HISS+SOC gives SnGe7Si4 (P1) a unit cell volume (12 atoms) of 268.2 Å³ and a volume per atom of 22.35 Å³.
PBEsol gives Al2La8Sb2Se3S (C2/m) a unit cell volume of 944.8 Å³ and a number of formula units Z of 2.
r2SCAN gives Al2PtPd3Y2 (P3m1) a conventional cell volume of 149.6 Å³ and a number of formula units Z of 1.
MACE-MPA-0 (machine-learned potential) predicts that D019 Co3Mo (P63/mmc) has a cell volume of 92.59 Å³ and a number of formula units Z of 2.
r²SCAN+rVV10 gives GaNiEr3S7 (P63) a cell volume (24 atoms) of 469.2 Å³ and a volume per atom of 19.55 Å³.
PBEsol predicts that NiNa2O2 (Cmc21) has a unit-cell volume of 234.0 Å³ and a number of atoms in the cell of 20.
r2SCAN predicts that Zr6As2N (C2/m) has a unit cell volume of 335.0 Å³ and a number of atoms in the cell of 18.
r2SCAN predicts that RbLiMgO2 (C2/m) has a conventional cell volume of 277.8 Å³, a number of atoms in the cell of 20 and a volume per atom of 13.89 Å³.
PET-MAD-S 1.6 (machine-learned potential) predicts that Bi2NbTaO10 (Pm) has a cell volume V of 210.3 Å³ and a number of formula units Z of 1.
rev-vdW-DF2 predicts that InS (P63/mmc) has a unit cell volume (8 atoms) of 215.8 Å³.
r²SCAN+rVV10 predicts that Bi2YSbTe6 (P4/mmm) has a unit cell volume of 362.6 Å³ and a number of atoms in the cell of 10.
PBE predicts that Ca2SbF (R-3m) has a unit cell volume (hexagonal axes) of 303.1 Å³ and a number of atoms in the cell of 12.
PBEsol+D3(BJ) gives AlGa2MgSr (I-4m2) a cell volume V of 210.7 Å³ and a number of formula units Z of 2.
r2SCAN gives Ga17Ru6Sc6 (Fm-3m) a cell volume of 1902 Å³ and a number of atoms in the cell of 116.
vdW-DF gives V2WMo (Fm-3m) a unit-cell volume of 240.5 Å³ and a number of formula units Z of 4.
LDA predicts that Cu2PbTe3 (Imm2) has a cell volume V of 340.1 Å³ and a number of formula units Z of 2.
SevenNet-0 (machine-learned potential) gives Al2Si2O7 (C2/c) a conventional cell volume (Z = 4) of 478.5 Å³.
r²SCAN+D3(BJ) predicts that ZnGeCl6 (C2) has a volume of the unit cell (16 atoms) of 366.7 Å³.
SevenNet-0 (machine-learned potential) predicts that HgBa2Te2F2 (P-4m2) has a unit cell volume of 206.6 Å³ and a number of atoms in the cell of 7.
LDA predicts that MoSeTe (P3m1) has a unit-cell volume of 64.59 Å³ and a number of atoms in the cell of 3.
SevenNet-0 (machine-learned potential) gives LaF3 (P63/mmc) a cell volume V of 112.3 Å³ and a number of formula units Z of 2.
r²SCAN+U gives MoVY2O7 (Imma) a cell volume V (44 atoms) of 523.6 Å³.
PBEsol predicts that LuSeF (P-6m2) has a volume of the conventional unit cell (Z = 1) of 50.76 Å³.
r2SCAN predicts that Nb5VRu2 (I4/mmm) has a conventional cell volume of 258.7 Å³ and a number of atoms in the cell of 16.
PBEsol predicts that Y4La3CaC16 (I4mm) has a unit cell volume (Z = 2) of 712.6 Å³ and a volume per atom of 14.85 Å³.
PBEsol gives cubic SnTe a cell volume (8 atoms) of 247.4 Å³ and a volume per atom of 30.93 Å³.
r2SCAN predicts that Ag2LiO2 (P2/m) has a volume of the unit cell of 83.20 Å³ and a number of atoms in the cell of 5.
LAK gives PbKSb (P63mc) a volume of the unit cell of 242.7 Å³ and a number of atoms in the cell of 6.
r2SCAN gives NiYLiSi (F-43m) a unit cell volume of 239.2 Å³ and a number of formula units Z of 4.
HSE12 predicts that Sn6CuPd (R-3) has a cell volume V (hexagonal axes, Z = 3) of 569.7 Å³.
PBEsol predicts that MoLa2O6 (I-42m) has a cell volume V of 291.6 Å³, a number of atoms in the cell of 18 and a volume per atom of 16.20 Å³.
MACE-MPA-0 (machine-learned potential) gives SrCO3 (Ama2) a conventional cell volume of 294.3 Å³ and a number of formula units Z of 4.